Within r2SCAN meta-GGA, tetragonal LaRhGeO (P4/nmm) is found to have a formation energy of -2.06 eV per atom. rock-salt SrO (Fm-3m) was studied in r2SCAN+rVV10, where its indirect exciton binding energy including ionic screening equals 0.1124 eV, its ground-state exciton binding energy including lattice screening equals 0.1124 eV, its radius of the lowest-energy exciton including ionic screening equals 6.4 angstrom, its relative reduction in the lowest exciton's binding energy due to phonon screening equals 69 % and its energy below which phonons contribute 90% of the ionic screening equals 59 meV.